Calculated properties

Rb3InSi5O14H2 (Cc) was studied in r2SCAN shifted to the HSE06 gap, where its absorption threshold for vertical transitions at α = 1 μm⁻¹ equals 6.34 eV, its computed onset–gap separation (E_onset − E_gap) equals 0.28 eV, its absorption threshold for vertical transitions at α = 10 μm⁻¹ equals 7.68 eV, its direct-transition absorption coefficient α(589 nm) equals 0.00 per μm and its ideal solar cell efficiency η (thickness L = 0.5 μm, direct absorption) equals 0.0 %.
Sr2SiO4 (Fddd) was studied in r2SCAN shifted to the HSE06 gap, where its absorption threshold for vertical transitions at α = 1 μm⁻¹ equals 6.33 eV, its computed onset–gap separation (E_onset − E_gap) equals 0.65 eV, its absorption threshold for vertical transitions at α = 10 μm⁻¹ equals 7.07 eV, its direct-transition absorption coefficient α(589 nm) equals 0.00 per μm and its ideal solar cell efficiency η (thickness L = 0.5 μm, direct absorption) equals 0.0 %.
Within r2SCAN shifted to the HSE06 gap, NaTaB2O6 (R-3) is found to have an absorption threshold for vertical transitions at α = 1 μm⁻¹ of 6.03 eV, a computed onset–gap separation (E_onset − E_gap) of 0.34 eV, an absorption threshold for vertical transitions at α = 10 μm⁻¹ of 6.06 eV, a direct-transition absorption coefficient α(589 nm) of 0.00 per μm and an ideal solar cell efficiency η (thickness L = 0.5 μm, direct absorption) of 0.0 %.
RhScBa3O6 (R-3c) was studied in r2SCAN shifted to the HSE06 gap, where its absorption threshold for vertical transitions at α = 1 μm⁻¹ equals 4.11 eV, its computed onset–gap separation (E_onset − E_gap) equals 0.09 eV, its absorption threshold for vertical transitions at α = 10 μm⁻¹ equals 4.31 eV, its direct-transition absorption coefficient α(589 nm) equals 0.00 per μm and its ideal solar cell efficiency η (thickness L = 0.5 μm, direct absorption) equals 0.0 %.
U(PO4)(OH) (Cmce) was studied in r2SCAN+U shifted to the HSE06 gap, where its absorption threshold for vertical transitions at α = 1 μm⁻¹ equals 3.35 eV, its computed onset–gap separation (E_onset − E_gap) equals 0.09 eV, its absorption threshold for vertical transitions at α = 10 μm⁻¹ equals 5.70 eV, its direct-transition absorption coefficient α(589 nm) equals 0.00 per μm and its ideal solar cell efficiency η (thickness L = 0.5 μm, direct absorption) equals 1.3 %.
Within r2SCAN shifted to the HSE06 gap+SOC, apatite-type Pb5As3O12Cl is found to have an absorption threshold for vertical transitions at α = 1 μm⁻¹ of 4.29 eV, a computed onset–gap separation (E_onset − E_gap) of 0.31 eV, an absorption threshold for vertical transitions at α = 10 μm⁻¹ of 4.57 eV, a direct-transition absorption coefficient α(589 nm) of 0.00 per μm and an ideal solar cell efficiency η (thickness L = 0.5 μm, direct absorption) of 0.0 %.
Li4NBr (R-3m) was studied in r2SCAN shifted to the HSE06 gap, where its absorption threshold for vertical transitions at α = 1 μm⁻¹ equals 2.98 eV, its computed onset–gap separation (E_onset − E_gap) equals 0.20 eV, its absorption threshold for vertical transitions at α = 10 μm⁻¹ equals 3.78 eV, its direct-transition absorption coefficient α(589 nm) equals 0.00 per μm and its ideal solar cell efficiency η (thickness L = 0.5 μm, direct absorption) equals 4.3 %.
Within r2SCAN shifted to the HSE06 gap, LiCa2InO4 (P2/m) is found to have an absorption threshold for vertical transitions at α = 1 μm⁻¹ of 4.39 eV, a computed onset–gap separation (E_onset − E_gap) of 0.07 eV, an absorption threshold for vertical transitions at α = 10 μm⁻¹ of 5.42 eV, a direct-transition absorption coefficient α(589 nm) of 0.00 per μm and an ideal solar cell efficiency η (thickness L = 0.5 μm, direct absorption) of 0.0 %.
Ca2InGaS5 (Cmc21) was studied in r2SCAN shifted to the HSE06 gap, where its absorption threshold for vertical transitions at α = 1 μm⁻¹ equals 3.20 eV, its computed onset–gap separation (E_onset − E_gap) equals 0.32 eV, its absorption threshold for vertical transitions at α = 10 μm⁻¹ equals 3.70 eV, its direct-transition absorption coefficient α(589 nm) equals 0.00 per μm and its ideal solar cell efficiency η (thickness L = 0.5 μm, direct absorption) equals 3.0 %.
MoAcO4Br (C2/m) was studied in r2SCAN shifted to the HSE06 gap, where its absorption threshold for vertical transitions at α = 1 μm⁻¹ equals 4.10 eV, its computed onset–gap separation (E_onset − E_gap) equals 0.71 eV, its absorption threshold for vertical transitions at α = 10 μm⁻¹ equals 4.73 eV, its direct-transition absorption coefficient α(589 nm) equals 0.00 per μm and its ideal solar cell efficiency η (thickness L = 0.5 μm, direct absorption) equals 0.1 %.
SrMgCrP2O8 (P-1) was studied in r2SCAN+U shifted to the HSE06 gap, where its absorption threshold for vertical transitions at α = 1 μm⁻¹ equals 4.29 eV, its computed onset–gap separation (E_onset − E_gap) equals 0.03 eV, its absorption threshold for vertical transitions at α = 10 μm⁻¹ equals 6.91 eV, its direct-transition absorption coefficient α(589 nm) equals 0.00 per μm and its ideal solar cell efficiency η (thickness L = 0.5 μm, direct absorption) equals 0.0 %.
Within r2SCAN shifted to the HSE06 gap, CsGeON (Pca2_1) is found to have an absorption threshold for vertical transitions at α = 1 μm⁻¹ of 4.58 eV, a computed onset–gap separation (E_onset − E_gap) of 0.39 eV, an absorption threshold for vertical transitions at α = 10 μm⁻¹ of 5.26 eV, a direct-transition absorption coefficient α(589 nm) of 0.00 per μm and an ideal solar cell efficiency η (thickness L = 0.5 μm, direct absorption) of 0.0 %.
W2DyKO8 (C2/c) was studied in r2SCAN shifted to the HSE06 gap (remark: 4f levels left out), where its absorption threshold for vertical transitions at α = 1 μm⁻¹ equals 5.31 eV, its computed onset–gap separation (E_onset − E_gap) equals 0.14 eV, its absorption threshold for vertical transitions at α = 10 μm⁻¹ equals 5.44 eV, its direct-transition absorption coefficient α(589 nm) equals 0.00 per μm and its ideal solar cell efficiency η (thickness L = 0.5 μm, direct absorption) equals 0.0 %.
Pa2PbNa2O7 (Imm2) was studied in r2SCAN shifted to the HSE06 gap, where its absorption threshold for vertical transitions at α = 1 μm⁻¹ equals 5.12 eV, its computed onset–gap separation (E_onset − E_gap) equals 0.23 eV, its absorption threshold for vertical transitions at α = 10 μm⁻¹ equals 5.47 eV, its direct-transition absorption coefficient α(589 nm) equals 0.00 per μm and its ideal solar cell efficiency η (thickness L = 0.5 μm, direct absorption) equals 0.0 %.
Within r2SCAN shifted to the HSE06 gap, Nb3Ca2RbO10 (P4/mmm) is found to have an absorption threshold for vertical transitions at α = 1 μm⁻¹ of 4.22 eV, a computed onset–gap separation (E_onset − E_gap) of 1.21 eV, an absorption threshold for vertical transitions at α = 10 μm⁻¹ of 5.15 eV, a direct-transition absorption coefficient α(589 nm) of 0.00 per μm and an ideal solar cell efficiency η (thickness L = 0.5 μm, direct absorption) of 0.0 %.
Within r2SCAN+U+rVV10 shifted to the HSE06 gap, C14H26MnO20S2 (P-1) is found to have an absorption threshold for vertical transitions at α = 1 μm⁻¹ of 4.16 eV, a computed onset–gap separation (E_onset − E_gap) of 0.53 eV, an absorption threshold for vertical transitions at α = 10 μm⁻¹ of 4.49 eV, a direct-transition absorption coefficient α(589 nm) of 0.00 per μm and an ideal solar cell efficiency η (thickness L = 0.5 μm, direct absorption) of 0.0 %.
Ca2SrO3 (P-3m1) was studied in r2SCAN shifted to the HSE06 gap, where its absorption threshold for vertical transitions at α = 1 μm⁻¹ equals 5.31 eV, its computed onset–gap separation (E_onset − E_gap) equals 0.31 eV, its absorption threshold for vertical transitions at α = 10 μm⁻¹ equals 5.51 eV, its direct-transition absorption coefficient α(589 nm) equals 0.00 per μm and its ideal solar cell efficiency η (thickness L = 0.5 μm, direct absorption) equals 0.0 %.
Within r2SCAN shifted to the HSE06 gap, SnKRbO3 (C2/c) is found to have an absorption threshold for vertical transitions at α = 1 μm⁻¹ of 4.02 eV, a computed onset–gap separation (E_onset − E_gap) of 0.18 eV, an absorption threshold for vertical transitions at α = 10 μm⁻¹ of 4.92 eV, a direct-transition absorption coefficient α(589 nm) of 0.00 per μm and an ideal solar cell efficiency η (thickness L = 0.5 μm, direct absorption) of 0.1 %.
Within r2SCAN+rVV10 shifted to the HSE06 gap, C8H12N2O6 (P21/c) is found to have an absorption threshold for vertical transitions at α = 1 μm⁻¹ of 4.04 eV, a computed onset–gap separation (E_onset − E_gap) of 0.00 eV, an absorption threshold for vertical transitions at α = 10 μm⁻¹ of 4.06 eV, a direct-transition absorption coefficient α(589 nm) of 0.00 per μm and an ideal solar cell efficiency η (thickness L = 0.5 μm, direct absorption) of 0.0 %.
Bi2S3O12 (C2/c) was studied in r2SCAN shifted to the HSE06 gap, where its absorption threshold for vertical transitions at α = 1 μm⁻¹ equals 5.78 eV, its computed onset–gap separation (E_onset − E_gap) equals 0.17 eV, its absorption threshold for vertical transitions at α = 10 μm⁻¹ equals 5.93 eV, its direct-transition absorption coefficient α(589 nm) equals 0.00 per μm and its ideal solar cell efficiency η (thickness L = 0.5 μm, direct absorption) equals 0.0 %.
Within r2SCAN+U+rVV10 shifted to the HSE06 gap, CrCoCsCl6 (C2) is found to have an absorption threshold for vertical transitions at α = 1 μm⁻¹ of 3.89 eV, a computed onset–gap separation (E_onset − E_gap) of 0.05 eV, an absorption threshold for vertical transitions at α = 10 μm⁻¹ of 4.65 eV, a direct-transition absorption coefficient α(589 nm) of 0.00 per μm and an ideal solar cell efficiency η (thickness L = 0.5 μm, direct absorption) of 0.1 %.
Within r2SCAN+rVV10 shifted to the HSE06 gap, C4H6N4 (C2/c) is found to have an absorption threshold for vertical transitions at α = 1 μm⁻¹ of 3.34 eV, a computed onset–gap separation (E_onset − E_gap) of 0.21 eV, an absorption threshold for vertical transitions at α = 10 μm⁻¹ of 3.66 eV, a direct-transition absorption coefficient α(589 nm) of 0.00 per μm and an ideal solar cell efficiency η (thickness L = 0.5 μm, direct absorption) of 2.0 %.
Within r2SCAN+U shifted to the HSE06 gap, MnFr3F6 (I4/mmm) is found to have an absorption threshold for vertical transitions at α = 1 μm⁻¹ of 3.60 eV, a computed onset–gap separation (E_onset − E_gap) of 0.17 eV, an absorption threshold for vertical transitions at α = 10 μm⁻¹ of 6.83 eV, a direct-transition absorption coefficient α(589 nm) of 0.00 per μm and an ideal solar cell efficiency η (thickness L = 0.5 μm, direct absorption) of 0.5 %.
Au2MgF8 (I-4) was studied in r2SCAN shifted to the HSE06 gap, where its absorption threshold for vertical transitions at α = 1 μm⁻¹ equals 4.46 eV, its computed onset–gap separation (E_onset − E_gap) equals 0.09 eV, its absorption threshold for vertical transitions at α = 10 μm⁻¹ equals 4.80 eV, its direct-transition absorption coefficient α(589 nm) equals 0.00 per μm and its ideal solar cell efficiency η (thickness L = 0.5 μm, direct absorption) equals 0.0 %.